Calculated properties

F-43m BeTe(110) on F-43m CdS(110) was studied in r2SCAN+rVV10 (remark: this method missed its lab check), where its conduction offset (film less substrate) equals 1.70 eV.
an AlAs(100) [F-43m]/BeTe(100) [F-43m] stack, coincidence cell 2 was studied in r2SCAN+rVV10 with HSE06 band edges (remark: this method missed its lab check), where its conduction offset (film less substrate) equals -1.03 eV.
Within r2SCAN+rVV10 with HSE06 band edges, a TlBr(110) [Pm-3m]/SiO2(10-10) [P3_221] stack is found to have a conduction offset (film less substrate) of -3.55 eV.
Within r2SCAN+rVV10, a Ga2O3(100) [C2/m]/GaAs(110) [F-43m] stack (remark: this method missed its lab check) is found to have a conduction offset (film less substrate) of 0.27 eV. Experimentally, the interface of Ga2O3 with GaAs has a conduction band offset of 0.9 eV (in size).
Within r2SCAN+rVV10 with HSE06 band edges, I4/mmm Dy2O2Te(101) on Fd-3m Si(111) (remark: 4f levels left out) is found to have a conduction offset (film less substrate) of 0.473 eV.
a ZnSe(110) [F-43m]/CuInS2(110) [I-42d] stack was studied in r2SCAN+rVV10 (remark: this method missed its lab check), where its conduction offset (film less substrate) equals 0.74 eV.
P63mc GaN(11-20) on R-3m Bi2Te3(0001) was studied in r2SCAN+rVV10 with dielectric-dependent hybrid r2SCAN band edges (remark: this method missed its lab check), where its conduction offset (film less substrate) equals 2.52 eV.
a Sr3BiN(110) [Pm-3m]/MgB7(011) [Imma] stack was studied in r2SCAN+rVV10 with HSE06 band edges, where its conduction offset (film less substrate) equals -0.64 eV.
a CuAlSe2(110) [I-42d]/ZnSe(110) [F-43m] stack was studied in r2SCAN+rVV10 with dielectric-dependent hybrid r2SCAN band edges (remark: this method missed its lab check), where its conduction offset (film less substrate) equals 0.39 eV.